Computed values

| Crystal | Space group | System | Functional | Surface energy [J/m²] |
|---|---|---|---|---|
| triclinic Ag₂RuCO₂F₆ | No. 2 | (001) surface | r²SCAN | 0.1 |
| Ba4Cu2O7 | P21/c | (10-1) surface, ending in Ba over O, O and CuO | r²SCAN | 0.7 |
| orthorhombic Ba₂C₃ | No. 58 | (211) surface | r²SCAN | 0.6 |
| triclinic NiAsO₃ | No. 1 | (1̄21) surface | r²SCAN+U | 0.8 |
| Hf2CuSi4 | Cmcm | (061) surface | PBEsol | 1.9 |
| cubic ScNi₃ | No. 221 | (221) surface | r²SCAN | 2.1 |
| Mg6Pd | Cmcm | (221) surface | r²SCAN | 0.9 |
| long-period superstructure epsilon-Cu₃Sn | - | (010) surface, top layer Sn, then Cu, 2 Cu, 2 Cu, Cu, Sn, Sn, Cu, 2 Cu, 2 Cu and Cu | r²SCAN | 0.9 |
| DyMoB4 | Pbam | (010) surface, 5.8 Å film | PET-OMat-S (machine-learned potential) | 2.4 |
| orthorhombic HgSiS₃ | No. 62 | (011) surface | r²SCAN | 0.2 |
| BaW24Al4Ge2B24 | P-42m | (001) surface | r²SCAN | 0.6 |
| triclinic Ag₃Zn₄Al₄ | No. 2 | (100) surface, slab thickness = 14.1 Å | PET-OMAD-S (machine-learned potential) | 1.1 |
| cubic ZnO | No. 216 | (110) surface, top layer ZnO, then ZnO | r²SCAN | 1.1 |
| monoclinic La₂ScTiO₆ | No. 14 | (010) surface, slab thickness = 5.7 Å | r²SCAN | 1.2 |
| NP-LaPtSn | - | (101) surface, top layer La, then LaPt | r²SCAN | 0.9 |
| cubic MnGa₄ | No. 229 | (411) surface | r²SCAN | 1.2 |